DFT results

With r2SCAN+rVV10, we obtain for C17H14O3S (P-1) a volume per atom of 9.9 A^3/atom. With r2SCAN, we obtain for orthorhombic GaScSr2O5 (No. 46) (calculated at 600 K) a lattice thermal conductivity along the a axis of 1.9 W/m-K, a lattice thermal conductivity along the b axis of 1.9 W/m-K and a c-axis phonon thermal conductivity kph of 1.9 W/m-K.